Simulation summary

Compound	Space group	Functional	Result
Sr4MgV3O13	P21/m	r2SCAN+U	net moment 0.00 μB per formula unit
Cs2TiTe3	Cmcm	r2SCAN+rVV10	net moment per formula unit 0.00 μB